First-principles data

Within r2SCAN, monoclinic Pu2CrK3S6 (space group C2/m) is found to have a local magnetic moment on Cr of 2.99 Bohr magnetons and a local magnetic moment on Pu of 4.72 Bohr magnetons.
tetragonal TiCaN2 (space group P4/nmm) was studied in r2SCAN, where its α_h equals 1.19, its polaron binding energy for holes equals 79 meV, its hole polaron effective mass equals 0.74 m0 and its mean polar LO phonon energy equals 66 meV.
Within r2SCAN, orthorhombic GaZr4C2 (space group Cmcm) is found to have an RMS atomic displacement (C, a axis, 298 K) of 0.066 angstrom, an rms vibrational amplitude of C in the b direction at 298 K of 0.069 angstrom and a u_rms,∥c(C, 298 K) of 0.069 angstrom.
Within HSE06, orthorhombic HgCd5STe5 (space group Pmm2) is found to have a calculated direct gap E_g,dir of 1.116 eV and a median ħω of optical transitions of 5.102 eV.
tetragonal HgCuAgGeSe4 (space group I-4) was studied in r2SCAN+SOC (remark: The undoped crystal's own electrons and holes change the coefficient by 10 μV/K or more up to 10¹⁹ per cm³ at 300 K, up to 10²⁰ at 600 K and up to 10²⁰ at 900 K, and the second set's often at heavier doping and lower temperature too. Those values, of which some even have their sign reversed, hang on the gap, and on giving electrons and holes the same relaxation time. r2SCAN can close a real gap), where its intrinsic thermopower at room temperature with a scattering rate proportional to the density of states equals -70 uV/K, its intrinsic thermopower at 600 K with a scattering rate proportional to the density of states equals -50 uV/K and its intrinsic thermopower at 900 K with a scattering rate proportional to the density of states equals -36 uV/K.
Within r2SCAN+U, monoclinic MnPuO6H2 (space group Cm) is found to have a mean atomic volume of 11 A^3/atom.
Within HSE06, rhombohedral Sn3MgC4N8 (space group R-3m) (lattice fixed to that of MgZn3C4N8) (remark: doubtful) is found to have a calculated E_gap of 0.2 eV.
Within r2SCAN+rVV10, glassy Hf20.3Si11.9Mg1.7O66.1 (remark: a learned potential made the glass) is found to have a density of 6.593 g/cm3, a modulus of elasticity in tension of 110.333 GPa, an average cation coordination number of 5.332, a bond length (mean) of 1.971 angstrom and an energy of formation ΔE_f of -3.396 eV per atom.
trigonal GaFeRbF6 (space group P312) (under +2.4% shear between [0001] and [1-100]) was studied in HSE06, where its nearest-neighbor distance averaged over all atoms equals 2.021 angstrom, its min. Rb–1NN distance equals 2.807 angstrom and its longest Rb bond length in the first coordination shell equals 2.887 angstrom.
trigonal PuAcYO6 (space group P-31c) was studied in HSE06, where its calculated E_gap equals 2.6 eV.
rhombohedral PuLiNa2Br6 (space group R3) was studied in r2SCAN+rVV10 shifted to the HSE06 gap, where its n_⊥c (λ = 589 nm) equals 1.74 and its RI at 589 nm (along c) equals 1.75.
Within r2SCAN, G-phase Al16Ni7Ti6 is found to have a reflectivity at 450 nm of 47 %, a reflectivity at 550 nm of 55 %, a reflectivity at 633 nm of 56 % and a reflectivity at 650 nm of 55 %.
Within r2SCAN, tetragonal Mg2NF (space group I41/amd) is found to have a mean Bader effective charge Q_B of Mg of 1.71 e, a mean Bader effective charge Q_B of N of -2.44 e and a mean Bader effective charge Q_B of F of -0.99 e.
cubic NiFe4Zr (space group F-43m) was studied in r2SCAN, where its heat of formation equals 0.0 eV per atom.
Ag2GaAl (space group Pmm2) was studied in r2SCAN, where its reflectivity at 450 nm equals 74 %, its reflectivity at 550 nm equals 72 %, its reflectivity at 633 nm equals 73 % and its reflectivity at 650 nm equals 74 %.
Within r2SCAN, HfAu3 (space group Pmmn) is found to have a phonon cutoff frequency of 158 cm^-1, a ⟨ω_ph⟩ of 96 cm^-1, a Debye temperature θ_D from the average phonon frequency of 184 K, a width of the widest forbidden frequency range between phonon bands of 0 cm^-1, a ZPE of 17.8 meV atom⁻¹ and a constant-volume specific heat (Cv, 298 K) of 0.127 J/(g K).
Within r2SCAN+D3(BJ), C10H9N3 (space group P-1) is found to have a hole conductivity effective mass (directional harmonic mean) of 4.322 m0.
trigonal ScPbCsCl6 (space group P312) was studied in r2SCAN+rVV10, where its E above hull equals 65 meV atom⁻¹, its cohesive energy equals 3.89 eV per atom, its density equals 3.12 g/cm3 and its spin-orbit-corrected formation energy per atom equals -2.080 eV per atom.
tetragonal Al4CoRu5 (space group P4/mmm) was studied in PET-OMat-S (machine-learned potential), where its elastic tensor component C44 equals 131.7 GPa, its Voigt-Reuss-Hill Poisson ratio ν_VRH equals 0.292, its longitudinal sound velocity v_l (polycrystalline) equals 6.195 km s⁻¹, its shear sound speed (polycrystalline) equals 3.356 km s⁻¹ and its Debye temperature Θ_D from the average sound velocity equals 470.2 K.
Within r2SCAN+rVV10 shifted to the HSE06 gap, C12H44Cl12In2N6O4 (space group P-1) is found to have a refractive index (589 nm, 40° from c) of 1.66, a RI at 589 nm (vibration direction 35° from a) of 1.66 and an index of refraction at 589 nm along a principal axis tilted 26° from b of 1.67.
Within r2SCAN, rhombohedral Ni12TbB6 (space group R-3m) is found to have a Fermi-level DOS projected onto Tb 5d orbitals (per eV per Tb atom) of 0.40, a Fermi-level DOS projected onto Ni 3d orbitals (per eV per Ni atom) of 0.51 and a Fermi-level DOS projected onto B 2p orbitals (per eV per B atom) of 0.27.
KNa2GaO3 (space group Pnma) was studied in r2SCAN, where its mean K on-site force constant equals 50 N/m, its mean Na on-site force constant equals 64 N/m, its mean Ga on-site force constant equals 371 N/m and its mean O on-site force constant equals 172 N/m.
Within r2SCAN+rVV10, the cubic NiAl(110)/tetragonal AgAlS2(101) interface is found to have a shortest film–substrate distance of 2.30 angstrom and a dipole-induced potential shift at the interface of -0.00431 eV.
Within HSE06, a C-for-N substitution (CN) in monoclinic Al7InN8 (space group Cm) (2a site at (0.28, 0, 0.67)) is found to have a zero-phonon line (ZPL) for electron capture at q = 0 of 2.96 eV, a relaxation energy for electron capture in charge state 0 of 0.74 eV, an avg. phonon energy (e⁻ capture at q = 0) of 76 meV, a HR factor S, lower limit (e⁻ capture, charge state 0) of 9.8, a classical NMP barrier (e⁻ capture, initial charge state 0) of 1.67 eV and a free-to-bound emission peak (radiative electron capture, initial q = 0) of 2.22 eV.